DFT results

HSE06 run on La2GaAl4Si in Amm2 finished: volume of the unit cell = 343.2 Å³, number of formula units Z = 2
r2SCAN run on LaRhPd2Al4 in R-3m finished: unit cell volume (hexagonal axes) = 432.5 Å³, number of formula units Z = 3, volume per atom = 18.02 Å³
PET-OMat-S (machine-learned potential) run on orthorhombic Al2CuRu in Cmme finished: unit cell volume (16 atoms) = 215.9 Å³, volume per atom = 13.49 Å³
r2SCAN+D3(BJ) run on CaSnSeO6 in P312 finished: unit cell volume (9 atoms) = 112.1 Å³
r2SCAN run on orthorhombic strontium metaniobate in Pbam finished: unit-cell volume = 240.7 Å³, number of atoms in the cell = 18
PET-MAD-S 1.6+D3(BJ) (machine-learned potential) run on trigonal CsF3K2 in P-3m1 finished: unit cell volume = 126.0 Å³, number of formula units Z = 1, volume per atom = 21.00 Å³
SevenNet-l3i5 (machine-learned potential) run on triclinic AuNaO4Sc2 in P-1 finished: unit cell volume (8 atoms) = 115.0 Å³
HSE06 run on monoclinic Co4MoNb3Si4 in Pm finished: unit-cell volume (Z = 1) = 153.4 Å³
HSE06 run on trigonal Al3InP2Sb2 in P3m1 finished: cell volume = 208.4 Å³, number of formula units Z = 1
rev-vdW-DF2 run on Sn2TaMoS4 in P-6m2 finished: volume of the unit cell (8 atoms) = 166.6 Å³
r2SCAN+U run on monoclinic AlCoCsF6 in C2/m finished: unit cell volume = 524.2 Å³, number of formula units Z = 4
SevenNet-0 (machine-learned potential) run on Mo in Im-3m finished: volume of the unit cell = 31.78 Å³, number of atoms in the cell = 2